Simulation summary

With r2SCAN+rVV10, we obtain for ClGeSi (P-3m1, No. 164) an electron density of states mass of 3.3 m_e, an effective density of conduction states at 300 K of 1.5e+20 per cm³, a distance to the next conduction band of 0.35 eV, a hole mass of 0.54 m_e, a hole density of states mass of 1.4 m_e and an effective density of valence states at 300 K of 4.1e+19 per cm³.
With DFT (r2SCAN), we obtain for AsLi2Mg2Sb (P4mm, No. 99) a hole mass (harmonic mean over directions) of 0.405 m_e.